| Crystal | Space group | Functional | r2SCAN-calculated ε_inf |
|---|---|---|---|
| CaGa2Te4 | Cccm | r²SCAN | 9.01 |